Simulation summary

- PbHgCa [P63/mmc]: r2SCAN meta-GGA unit cell volume (6 atoms) 170.9 Å³
- CdN6 [C2]: HSE06 hybrid DFT unit cell volume 436.1 Å³, number of formula units Z 4
- Zn4Se3S [Cm]: SevenNet-0 (machine-learned potential) unit cell volume 364.7 Å³, number of formula units Z 2
- Cd2SeTe [R-3m]: r2SCAN meta-GGA unit cell volume (hexagonal axes) 306.8 Å³, number of atoms in the cell 12, volume per atom 25.57 Å³